TaFeNiIr (space group Pmmm) by r2SCAN -> average interband dielectric loss factor ε″ over the 800–2500 nm band 30
Co₃Fe₄(PO₄)₆ (space group P1̄) by r²SCAN+U and HSE06 -> max. polar LO freq. 1246 cm^-1
α-NaFeO2-type SrHfN₂ (space group R3̄m) by r2SCAN -> F_vib(50 K) 54 meV per atom, F_vib(100 K) 52 meV per atom, F_vib(200 K) 40 meV per atom, F_vib(298 K) 19 meV per atom, F_vib(600 K) -82 meV per atom, F_vib(1000 K) -273 meV per atom
Mg2Al4ZrSiN8 (space group Pm) by r2SCAN -> theoretical density 3.57 g/cc, cohesive energy per atom 5.62 eV atom⁻¹
In₄NPAs₂ (space group P3m1) by r²SCAN+SOC -> mean density of states in a window of roughly ±0.2 eV centred on EF 0.077 states/eV per atom
InP (110) on top of BeTe (110) by r²SCAN+rVV10 with HSE06 band edges -> valence band offset of InP with respect to BeTe -0.11 eV
ZrVIr (space group Imma) by r2SCAN -> E_f -0.75 eV atom⁻¹
MgHf2TiN4 (space group Imma) by r2SCAN -> shortest Ti–N bond length 2.19 Å, shortest Hf–N bond length 2.20 Å, shortest Mg–N bond length 2.20 Å